DFT results

Compound & Symmetry & Functional & Result \\
\hline
CsLiPt3Ga4 & P4/mmm & GGA-PBE & ρ 8.37 g/cm³; decomposition energy ΔE$_{d}$ (compound minus competing phases) 70 meV atom⁻¹; atomization energy per atom 3.76 eV per atom; DOS at the Fermi level 0.37 per eV per atom \\
AlCo$_{2}$Na$_{3}$O$_{6}$ & P$\bar{3}$m1 & r2SCAN+U & total magnetic moment per atom 0.00 μ_B/atom \\